Computed values

Calculations on positive charge carriers (holes) in HfO₅Y₂ (Cmcm, #63) with r²SCAN + SOC yield a Seebeck coefficient at 900 K (doping 1e+18 per cm³) of 795 μV/K, a Seebeck coefficient at 900 K (doping 1e+19 per cm³) of 597 μV/K, a Seebeck coefficient at 900 K (doping 1e+20 per cm³) of 399 μV/K and a Seebeck coefficient at 900 K (doping 1e+21 per cm³) of 205 μV/K.
With r²SCAN, we obtain for Ge₃LaPt (I4mm, #107) a lowest optical phonon at the zone centre (negative if imaginary) of 77.40 cm⁻¹.
Calculations on Co₅MoRuW (C2, #5) with PET-OMat-S (machine-learned potential) yield a transverse speed of sound in a polycrystal of 3.307 km/s and an elastic Debye temperature of 478.8 K.
Calculations on Ag₂As₂NaRb₃ (Pm, #6) with r²SCAN+rVV10 yield a hole mass (normal to the ab plane) of 2.2 m_e, a hole mass (along b) of 3.1 m_e and a hole mass (along a) of 6.8 m_e.